[r2SCAN] Sr3CaCu2Sb2 (P-4m2): unit-cell volume = 232.3 Å³, number of formula units Z = 1
[r2SCAN+rVV10] AlZnSbSe (Pmm2): cell volume = 103.0 Å³, number of atoms in the cell = 4, volume per atom = 25.75 Å³
[revPBE] InAg3 (P-6m2): unit-cell volume = 81.68 Å³, number of formula units Z = 1, volume per atom = 20.42 Å³
[r2SCAN] BeCd3O4 (Pnma): volume of the unit cell = 425.9 Å³, number of formula units Z = 4, volume per atom = 13.31 Å³
[r2SCAN] Fe2P2O7 (C2/m): cell volume (Z = 2) = 240.4 Å³
[r2SCAN] Ti3Sb (Cmcm): volume of the conventional unit cell = 281.1 Å³, number of formula units Z = 4
[HSE06] NiIrPt (P3m1) (remark: doubtful): cell volume V (Z = 2) = 83.77 Å³
[r2SCAN] Ca4PS2Cl (I4/mmm): conventional cell volume (Z = 2) = 383.1 Å³
[MS-B86bl] ZnPd6Ta (P4/mmm): cell volume V = 117.9 Å³, number of atoms in the cell = 8
[PBEsol] α-BeO: cell volume V = 27.52 Å³, number of formula units Z = 2
[r2SCAN+rVV10] ReSbO6 (R-3): conventional cell volume (hexagonal axes) = 283.7 Å³, number of atoms in the cell = 24, volume per atom = 11.82 Å³
[r2SCAN] GaZn2CuSe4 (R3m): unit-cell volume (hexagonal axes, Z = 3) = 544.9 Å³, volume per atom = 22.70 Å³
[r2SCAN+rVV10] TiRhLiO4 (Imma): conventional cell volume (Z = 4) = 292.6 Å³
[r2SCAN] Co13Fe2 (P-1): unit cell volume = 164.2 Å³, number of atoms in the cell = 15
[r2SCAN] ZrPbS3 (Pnma): cell volume V (20 atoms) = 492.6 Å³
[rev-vdW-DF2] ZnLuGe (P63/mmc): cell volume (6 atoms) = 113.4 Å³
[MACE-MPA-0 (machine-learned potential)] MgCdTe2 (P-4m2): volume of the conventional unit cell = 285.4 Å³, number of formula units Z = 2, volume per atom = 35.68 Å³
[HSE06+D3] Se2O (C2) (remark: doubtful: it relaxed to a cell whose proportions differ from the given one's by over 8%): cell volume = 132.9 Å³, number of atoms in the cell = 6, volume per atom = 22.14 Å³
[LDA] Cd5OSe4 (I-4m2): unit cell volume = 488.3 Å³, number of formula units Z = 2, volume per atom = 24.42 Å³
[LDA] ZnSb2P2I2 (R3m): volume of the unit cell (hexagonal axes) = 1179 Å³, number of atoms in the cell = 42
[r2SCAN] Ti5B2P (I4/mcm): conventional cell volume (32 atoms) = 414.1 Å³
[PBEsol] cubic SnCsI3 (Pm-3m): unit cell volume = 233.5 Å³, number of atoms in the cell = 5
[PET-OMAD-S (machine-learned potential)] Li2BeSi (F-43m): cell volume V (16 atoms) = 185.8 Å³
[HSE12s] ZrHf2N (Cmmm): conventional cell volume = 141.8 Å³, number of formula units Z = 2